DFT results

H incorporated on the O sublattice (next to 1 Te) in γ-TeO2 (P2_12_12_1) (1/16 substitution) was studied in DFT-PBEsol, where its cell spin magnetic moment equals 0.999 μ_B and its maximum spin magnetic moment on a single atom equals 0.238 μ_B.
Zr3Co2CuAl3 (P-62m) was studied in DFT-r2SCAN, where its reflectivity at 450 nm equals 55 %, its reflectivity at 550 nm equals 59 %, its reflectivity at 633 nm equals 59 % and its reflectivity at 650 nm equals 58 %.
NaPuS2 (R-3m) was studied in DFT-r2SCAN, where its VB effective density of states at room temperature equals 1.4e+19 per cm³, its energy separation to the next valence band of the same spin equals 0.56 eV and its energy distance to the opposite-spin VBM equals 2.16 eV.
Within PET-OMat-S (machine-learned potential), Mg2Pd3Sb (P-3m1) is found to have an elastic stiffness c44 of 26.05 GPa, a ν_VRH of 0.366, an aggregate compressional wave velocity VP of 4.210 km/s, a shear sound speed (polycrystalline) of 1.932 km/s and a Debye temperature ΘD from the average sound velocity of 252.0 K.
The (20-25) surface plane of CsZr3F13 (R-3m) was studied in r2SCAN+rVV10, where its specific surface energy equals 0.42 J/m^2.
Within DFT-r2SCAN, Si on Zn's site next to Sn on Zn's site in wurtzite ZnO (P63mc) (remark: Si_Zn–Sn_Zn(+4) may not be converged) is found to have a lowest energy found at a separation of 4.56 Å relative to the nearest-neighbor pair (charge state +4) of -0.30 eV.
Within r2SCAN with hybrid band edges, a film of a-Si0.8Al0.2O1.9 on 4H-SiC (remark: a learned potential made the glass; this method failed a lab check: barrier for electrons) is found to have an Ec(Si0.8Al0.2O1.9) - Ec(4H-SiC) of 2.55 eV.
Within DFT-r2SCAN, Y3Ni2PtIn3 (P-62m) is found to have an average volume of yttrium atoms by Bader partitioning of 16.0 Å^3, an average volume of nickel atoms by Bader partitioning of 22.4 Å^3, an average volume of platinum atoms by Bader partitioning of 25.0 Å^3 and an average volume of indium atoms by Bader partitioning of 23.0 Å^3.
Ru incorporated on the Sn sublattice in L12 Ni3Sn (1/8 substitution) was studied in DFT-r2SCAN, where its near-Fermi-level density of states (DOS, window half-width ≈ 0.4 eV) equals 0.743 states/eV per atom, its spin polarisation in the vicinity of the Fermi level equals -20.45 % and its maximum spin magnetic moment on a single atom equals 1.638 μ_B.
Within r2SCAN+rVV10, ordered MoVS1.5Se2.5 (Pm) is found to have a lattice constant a of 5.658 Å, a lattice parameter b of 3.261 Å and a c-axis lattice parameter of 12.55 Å.
LiHSeO3 (P212121) (at 300 K) was studied in DFT-r2SCAN, where its median vg of heat-carrying phonons equals 1.8 km/s.
Within DFT-HSE06, CdZn5Te6 (R3m) is found to have a CBM effective mass of 0.12 mₑ.
Within DFT-r2SCAN, Zn2AuInTe4 (I-4) is found to have a crystal density of 6.42 g/cm^3, an E_compound − E_competing phases of 27 meV/atom and an E_coh of 2.65 eV atom⁻¹.
Within DFT-HSE06, Mn3Si (Pm-3n) is found to have a net magnetization of 3.00 μB per atom.
Sc4NiZn (F-43m) was studied in DFT-r2SCAN, where its average Sc Bader charge equals 1.18 e, its average Ni Bader charge equals -2.65 e and its average Zn Bader charge equals -1.64 e.
NbB5O10 (P2_1/c) was studied in DFT-r2SCAN, where its crystal density equals 2.44 g/cm^3.
AgNpO2(SeO3) (P21/c) was studied in r2SCAN shifted to the HSE06 gap, where its E_onset (direct absorption, α = 1/μm) equals 3.97 eV, its calculated blueshift of the absorption onset from the bandgap equals 0.03 eV, its E_onset (direct absorption, α = 10/μm) equals 5.58 eV, its direct optical absorption coefficient α at λ = 589 nm equals 0.00 per μm and its ideal solar cell efficiency for a 0.5 μm thick absorber with direct absorption only equals 0.0 %.
TiMnRu2 (P4/mmm) was studied in DFT-r2SCAN, where its principal EFG component Vzz at the Ti site equals -0.28 ×10²¹ V/m², its asymmetry parameter η of the Ti EFG tensor equals 0.00, its size of the Ti NMR quadrupolar coupling CQ equals 1.65 MHz, its max. NQR freq. (Ti) equals 0.354 MHz, its principal EFG component Vzz at the Mn site equals 0.14 ×10²¹ V/m² and its asymmetry parameter η of the Mn EFG tensor equals 0.00.
Rb2Cu2NpTe4 (C2/m) was studied in DFT-HSE06, where its calculated energy gap equals 0.61 eV.
Cd substituting for Si in A15 Nb3Si (Pm-3n) (1 in 8) was studied in DFT-PBEsol, where its substitutional energy equals 2.42 eV.
Within DFT-r2SCAN, SnPO4 (P2_1/c) is found to have an elastic tensor component C46 of 2.7 GPa.
a TiN(100)/MgPd(110) junction was studied in r2SCAN+rVV10, where its work per unit area to separate the interface into two free surfaces equals 1.66 J/m^2, its shortest film–substrate distance equals 2.30 Å and its ΔΦ (TiN relative to MgPd) equals -1.32 eV.
A neutral Hf vacancy (site 1 of 2) in Hf3ZrCo4 (R-3m) (32-atom cell, from the pure elements) was studied in DFT-PBEsol, where its formation energy equals 2.33 eV.
The (10-1) surface plane of titanite-type CaSi2O5 (C2/c) (top layer a half layer of SiO2, then O) was studied in DFT-r2SCAN, where its specific surface energy equals 0.99 J/m^2.